First-principles data

| Crystal | Symmetry | Method | Remark | Calculated onset above band gap [eV] | Onset of direct absorption at 10 per μm [eV] | Direct absorption at 589 nm [per μm] | Efficiency of an ideal solar cell 0.5 μm thick by direct absorption [%] |
|---|---|---|---|---|---|---|---|
| CsMnSn3O8 | P1 | r2SCAN+U shifted to the HSE06 gap | - | 0.34 | 4.52 | 0.00 | 3.5 |
| Cs2Pd3Po4 | Fmmm | r2SCAN+rVV10 shifted to the HSE06 gap | - | 0.22 | 1.48 | 46 | 18.0 |
| PbCu2SiS4 | P3_221 | r2SCAN shifted to the HSE06 gap + SOC | - | 0.40 | 2.52 | 3.1 | 20.1 |
| CeSe2S | P2_1/m | r2SCAN+rVV10 shifted to the HSE06 gap | - | 0.11 | 1.72 | 24 | 28.0 |
| Ag2IrF6 | P4_2/mnm | r2SCAN shifted to the HSE06 gap | - | 0.16 | 3.13 | 0.40 | 9.4 |
| Rb3Li2PuBr9 | P-3m1 | r2SCAN+rVV10 shifted to the HSE06 gap | - | 0.46 | 4.30 | 2.9 | 21.1 |
| Cu2Ge3Te4 | C2/m | r2SCAN+rVV10 shifted to the HSE06 gap | - | 0.30 | 1.10 | 100 | 18.1 |
| Ba4(CN2)N2 | Pnma | r2SCAN shifted to the HSE06 gap | - | 0.34 | 2.68 | 0.00 | 13.5 |
| TaVBr6 | P-31m | r2SCAN+U+rVV10 shifted to the HSE06 gap | - | 1.20 | 2.83 | 0.92 | 15.1 |
| Ba2NBr | R-3m | r2SCAN+rVV10 shifted to the HSE06 gap | - | 0.50 | 2.97 | 0.17 | 12.9 |
| Ti2Pt2GeSi | Pm | r2SCAN shifted to the HSE06 gap | - | 0.85 | 2.69 | 0.069 | 9.4 |
| DyTlPo2 | R-3m | r2SCAN+rVV10 shifted to the HSE06 gap | 4f levels left out | 1.31 | 2.33 | 1.4 | 7.3 |
| ordered Rb1.5Na0.5Se | Ibam | r2SCAN+rVV10 shifted to the HSE06 gap | - | 0.16 | 3.71 | 0.00 | 5.5 |
| ordered Cs1.5K0.5Te | P-4m2 | r2SCAN+rVV10 shifted to the HSE06 gap | - | 0.51 | 3.47 | 0.00 | 3.4 |
| C10H12I4N2Pb | P2_1/c | r2SCAN+rVV10 shifted to the HSE06 gap | - | 0.05 | 3.42 | 0.00 | 8.9 |
| Cu2WTe4 | I-42m | r2SCAN+rVV10 shifted to the HSE06 gap | - | 0.23 | 1.85 | 30 | 25.4 |
| Cs4NaCuO2Se | P4/mmm | r2SCAN+rVV10 shifted to the HSE06 gap | - | 0.92 | 3.82 | 0.00 | 2.6 |
| Eu7H12Br2 | P-6 | r2SCAN shifted to the HSE06 gap | - | 0.00 | 2.45 | 0.00 | 14.5 |
| RbCuZrSe2S | Cmcm | r2SCAN shifted to the HSE06 gap | - | 0.04 | 2.18 | 8.4 | 31.6 |
| Ag10Si4O13 | P-1 | r2SCAN shifted to the HSE06 gap | - | 0.57 | 3.47 | 0.64 | 15.1 |
| PaIBr6 | C2/m | r2SCAN+rVV10 shifted to the HSE06 gap | - | 0.14 | 3.04 | 0.00 | 8.0 |
| MgScON | P4/mmm | r2SCAN shifted to the HSE06 gap | - | 0.00 | 2.28 | 5.2 | 22.4 |
| ordered Hg0.5Zn0.5Se | Pmn2_1 | r2SCAN+rVV10 shifted to the HSE06 gap | - | 0.09 | 2.50 | 7.6 | 25.2 |
| Tl2Ce2US6 | C2/m | r2SCAN+rVV10 shifted to the HSE06 gap | - | 0.00 | 2.53 | 0.00 | 7.1 |
| NaTl2UCl6 | C2/m | r2SCAN+U shifted to the HSE06 gap | - | 0.57 | 5.67 | 0.00 | 8.2 |
| Sb2AsSe2 | C2/m | r2SCAN+rVV10 shifted to the HSE06 gap | - | 0.23 | 1.39 | 23 | 5.2 |
| Rb5CuO2(CO3) | Pmm2 | r2SCAN shifted to the HSE06 gap | - | 0.79 | 4.11 | 0.00 | 4.1 |
| Li6V2OF11 | P1 | r2SCAN+U shifted to the HSE06 gap | - | 0.01 | 2.86 | 0.00 | 4.5 |
| Rb2CeCu2Se4 | C2/m | r2SCAN+rVV10 shifted to the HSE06 gap | - | 0.22 | 1.91 | 15 | 24.4 |
| LiAg5Br6 | P3m1 | r2SCAN+rVV10 shifted to the HSE06 gap | - | 0.48 | 4.42 | 0.00 | 10.6 |